r²SCAN gives MgTi2Ga2 intermetallic in P4/mbm a Ti quadrupolar coupling constant CQ (absolute value) of 27.2 MHz, a frequency of the uppermost Ti NQR line of 5.82 MHz, an electric field gradient (EFG) Vzz at gallium nuclei of 0.29 ×10²¹ V/m², a ηQ(Ga) of 0.58, a Ga quadrupolar coupling constant CQ (absolute value) of 1.22 MHz and a frequency of the uppermost Ga NQR line of 0.641 MHz.
r²SCAN predicts that LaMn2NP in Cmcm has a N quadrupolar coupling constant CQ (absolute value) of 0.281 MHz and a frequency of the uppermost N NQR line of 0.278 MHz.